DFT results

ordered MgBe₃Te₁.₅Se₂.₅ [P1]
functional: derived from a search for surface states (r2SCAN+rVV10)
remark: may differ on a face or cut of like energy
surface-to-bulk band gap ratio (semilocal DFT): 97 %